DFT results

Q: What does r2SCAN+U shifted to the HSE06 gap give for GdMgFe2O6 in P1?
A: The principal refractive index at 589 nm (41° from b) is 2.29, the index of refraction at 44° to the a-axis for a wavelength of 589 nm is 3.01 and the principal refractive index at 589 nm (axis inclined 32° to c) is 3.38.

Task: estimate the r²SCAN result for Rh2YbGdB2N2 in #99.
Answer: Yb 4f orbital occupancy per atom 13.5, DOS-weighted average of E − E_F over occupied Yb 4f states -0.82 eV, Rh 4d orbital occupancy per atom 8.2, DOS-weighted average of E − E_F over occupied Rh 4d states -3.01 eV, B 2p orbital occupancy per atom 2.0 and DOS-weighted average of E − E_F over occupied B 2p states -4.82 eV